DFT results

[r2SCAN] V4FePt5 (space group P4/mmm): E_above_hull = 61 meV atom⁻¹, cohesive energy = 5.74 eV/atom, density of states at the Fermi energy = 0.56 per eV per atom, unrenormalized Sommerfeld coefficient γ_0 = 13.2 mJ/(mol K²), ρ_calc = 14.67 g/cm³, formation energy per atom including spin-orbit coupling = -0.562 eV/atom
[r2SCAN] tetragonal SnInMg14 (space group P4/mmm, tetragonal): E_above_hull = 29 meV atom⁻¹, cohesive energy = 1.90 eV/atom, density of states at the Fermi energy = 0.34 per eV per atom, unrenormalized Sommerfeld coefficient γ_0 = 13.0 mJ/(mol K²), ρ_calc = 2.65 g/cm³, formation energy per atom including spin-orbit coupling = -0.048 eV/atom